DFT results

Formula  Space group  Case  Method  Remark  Result
Cl6CsPb2Tl  R3, #146  -  AM05  -  directionally averaged hole effective mass (harmonic mean) 0.352 m₀
ordered Hg0.5Cd0.5Te0.5Se0.5  R3m, #160  mercury vacancy, in the growth that favours it most  r2SCAN+rVV10 with HSE06 band edges  further charges may be stable  ΔEf(q = +2) with the Fermi energy at the VBM 1.73 eV; ΔEf(q = 0) with the Fermi energy at the VBM 1.07 eV; ΔEf(q = -2) with the Fermi energy at the VBM 1.37 eV